Simulation summary

Cu5La2Rh5 (No. 47) was studied in r²SCAN, where its calculated density equals 9.45 g/cm³, its decomposition energy ΔE_d (compound minus competing phases) equals 9 meV/atom, its E_coh per atom equals 4.91 eV atom⁻¹ and its DOS(E_F) equals 0.62 per eV per atom.

Within r²SCAN, Ta2NbPt8 (C2/m) is found to have a main component V_zz of the EFG tensor at Ta of 2.86 ×10²¹ V/m², a magnitude of e²qQ/h at the Ta site of 219 MHz, a max. NQR freq. (Ta) of 45.9 MHz, a main component V_zz of the EFG tensor at Nb of -2.33 ×10²¹ V/m² and an asymmetry parameter of the electric field gradient at Nb of 0.03.

Ag3Au2La2 (No. 12) was studied in r²SCAN, where its G-modulus equals 23.1 GPa, its Young's modulus (Y) equals 63.2 GPa, its Poisson's ratio ν equals 0.36, its calculated density equals 10.1 g/cm³, its K equals 77.7 GPa and its universal elastic anisotropy index equals 0.72.

Within r2SCAN+rVV10 with HSE06 band edges, Al on Si's site in SiSe2 (P21/c) (site 4e at 0.36 0.2 0.36) (remark: further charges may be stable) is found to have a zero-phonon line energy E_ZPL for capture of an electron by the defect with charge 0 of 2.37 eV, a Franck–Condon shift for electron capture at charge 0 of 0.36 eV, a mean phonon energy E_ph for capture of an electron by the 0 charge state of 37 meV, a classical electron capture barrier for charge state 0 of 2.77 eV, a peak emission energy E_em for electron capture at charge 0 (if radiative) of 2.00 eV and an emission FWHM at 300 K for electron capture in charge state 0 of 0.35 eV.

Within r2SCAN shifted to the HSE06 gap, F6MgPa (No. 87) is found to have a refractive index n (λ → ∞) of 1.40, an optical dielectric constant of 1.96, a refractive index at 589 nm of 1.41, a Δn(λ → ∞) of 0.000, a Δn(589 nm) of 0.000 and an Abbe number of 78.

AlV6W5 (No. 71) was studied in r²SCAN, where its cell volume per atom equals 14 Å³/atom.

Within r²SCAN, NaO6RuSrTc (No. 146) is found to have a maximum magnetic moment on an individual atom of 1.26 μ_B, a saturation magnetisation μ_0M_s of 0.00 T and a FM stabilisation energy against the most favourable competing order of -210 meV per magnetic atom.

Ge2Te3 (P1) was studied in HSE, where its calculated direct gap E_g^dir equals 1.80 eV.

Within r2SCAN+rVV10, Au2O(SeO3)2 (Pba2) (at 300 K) is found to have a κ_L along a in a single 100 nm grain of 3.2 W m-1 K-1, a lattice thermal conductivity κ_L of an individual 100 nm crystallite along the b axis of 2.9 W m-1 K-1 and an intragranular κ_lat along the c axis (grain size 100 nm) of 1.0 W m-1 K-1.

a P-3m1 SrMg2Sb2 (0001)/P-3m1 TiS2 (0001) junction was studied in r2SCAN+rVV10, where its interfacial work of separation equals 0.85 J m⁻², its d_min (film–substrate) equals 2.49 Å and its interfacial dipole energy equals -2.32 eV.

AlPtTe4 (No. 12) was studied in r2SCAN+rVV10, where its main component V_zz of the EFG tensor at Al equals 0.83 ×10²¹ V/m², its asymmetry parameter of the electric field gradient at Al equals 0.70, its magnitude of e²qQ/h at the Al site equals 2.95 MHz and its max. NQR freq. (Al) equals 0.820 MHz.

Within SCAN, ordered Sc0.6Ga0.2Al0.2N (No. 107) is found to have a cell volume per atom of 11 Å³/atom.

C13H13F3N2O4S (No. 2) was studied in HSE, where its calculated E_g equals 3.7 eV.

cubic Hf3N4 (I-43d) was studied in r²SCAN, where its calculated E_g equals 1.4 eV. Measurements on it find a band gap of 1.8 eV (cubic (c-Hf3N4)).

Within r2SCAN+U+rVV10, CoC4O4·4H2O (No. 15) is found to have a paramagnetic Curie temperature θ_p of -1.1 K.

MnH2C6O4S (No. 15) was studied in r2SCAN+rVV10, where its C46 equals -4.0 GPa.

OsP4Si2 (11-1) (No. 1) was studied in r²SCAN (remark: may be polar), where its specific surface energy equals 1.4 J m⁻².

Within r2SCAN+rVV10, PdSe8Cl2 (Pbca) is found to have an average Pd Bader charge of 0.44 e, an average Se Bader charge of 0.07 e and an average Cl Bader charge of -0.51 e.

Within r²SCAN, Co12Li2Ni7 (No. 156) (remark: the magnetic order is undecided) is found to have a maximum magnetic moment on an individual atom of 1.93 μ_B, a saturation magnetisation μ_0M_s of 1.34 T, an absolute value of the spin polarization at E_F of 58 % and a FM stabilisation energy against the most favourable competing order of 0.0 meV per magnetic atom.

Within HSE, Ag2CoCl4 (I-42m) is found to have a calculated E_g of 3.6 eV.

Ru5Ta2V (No. 55) was studied in TASK, where its near-Fermi-level density of states (DOS, window half-width ≈ 0.4 eV) equals 0.477 states/eV per atom.

Within r²SCAN, As2AuSb (No. 160) is found to have an average volume of gold atoms by Bader partitioning of 22.5 Å³, an average volume of antimony atoms by Bader partitioning of 22.7 Å³ and an average volume of arsenic atoms by Bader partitioning of 20.4 Å³.

Within r2SCAN+rVV10, Br6EuSn2 (No. 166) is found to have a nearest-neighbour Eu–Br distance of 3.00 Å and a nearest-neighbour Sn–Br distance of 3.00 Å.

Within r2SCAN+rVV10, Se8Ta2WZr (No. 156) is found to have a near-Fermi-level density of states (DOS, window half-width ≈ 0.4 eV) of 0.423 states/eV per atom.

Within r²SCAN, Cu2S (No. 4) is found to have a L* value of 64, an a* coordinate in CIELAB color space of 2, a CIELAB yellow-blue coordinate b* of -1 and a CIELAB chroma C* of 2.

Within r²SCAN, ordered AgIn0.5Al0.5 (No. 123) is found to have a plasma frequency ω_p of 8.24 eV, an RMS Fermi velocity of 13.0 ×10⁵ m/s, a resistivity–mean free path product (ρλ) of 9.61 ×10⁻¹⁶ Ω m², a lowest plasma frequency ω_p of 7.23 eV, a Drude plasma energy (maximum over directions) of 8.71 eV and a ρ × λ (best axis) of 8.61 ×10⁻¹⁶ Ω m².

Cs2Li2ThO4 (C2/m) was studied in MACE-MPA-0 (machine-learned potential) (remark: without LO-TO splitting), where its highest phonon wavenumber at q = 0 (without LO–TO splitting) equals 542 cm⁻¹.

Within GGA-PBEsol, Na2AcYS4 (P2/m) (at 6 GPa) is found to have a frequency of the lowest Γ-point optical mode (negative values denote imaginary frequencies) of 57.75 cm⁻¹.

Sr2Mn2Ni15 (R-3m) was studied in r²SCAN, where its saturation magnetisation μ_0M_s equals 0.76 T and its spin polarisation at the Fermi level equals -67 %.

BaO8V2Zr (No. 12) was studied in r²SCAN, where its energy above the convex hull equals 0.0 meV/atom, its E_coh per atom equals 6.39 eV atom⁻¹ and its calculated density equals 3.85 g/cm³.

Al2NbV8 (No. 12) was studied in r²SCAN, where its C46 equals -4.5 GPa.

Ta4Cr (I4/m) was studied in r²SCAN, where its C16 equals 11.3 GPa.